Simulation summary

antifluorite Mg2Ge (Fm-3m) | r²SCAN | volume of the conventional unit cell 257.8 Å³ | number of formula units Z 4
C13H17Cl2N5O2Pt (P-1) | r2SCAN+rVV10 | volume of the conventional unit cell (Z = 2) 822.4 Å³
GeBi3SbTe7 (P3m1) | rev-vdW-DF2 | volume of the conventional unit cell (12 atoms) 394.0 Å³
TiRhCu2Al8 (P422) | r2SCAN+D3(BJ)-ATM | volume of the conventional unit cell 183.2 Å³ | number of formula units Z 1